Calculated properties

formula; space group; method; result
Rb₂AlTe₃O₁₂; R3̄m; r2SCAN; V/N 14.0 A^3/atom
Fe₃Co₄Si; I4/mmm; r2SCAN; V/N 11.2 A^3/atom
InY₂Ag; P4/mmm; HSE06; Debye temperature from elastic constants 259.0 K
Ca12Zn5In; Immm; r2SCAN; "elastic constant C11 44.5 GPa; elastic constant C12 17.3 GPa; elastic constant C13 21.6 GPa; elastic constant C22 45.4 GPa; elastic constant C23 14.6 GPa; elastic constant C33 40.4 GPa"